First-principles data

According to rev-vdW-DF2, rhombohedral Si2S3 (R-3m, rhombohedral) has a volume of 17.4 Å3/atom. According to PBEsol, monoclinic CuPt4NiCo4 (Cm, monoclinic) (at 4.5 GPa) has a volume of 12.4 Å3/atom. According to EAM (force field), rhombohedral Al4CuCo2Ni (R-3m, rhombohedral) has a volume of 13.3 Å3/atom. At the SevenNet-0 (machine-learned potential) level, tetragonal NiAl2 (I4/mcm, tetragonal) shows a volume of 14.5 Å3/atom.